DFT results

LaAg3Ga (Cm, No. 8) was studied in r2SCAN meta-GGA, where its K0 equals 71 GPa.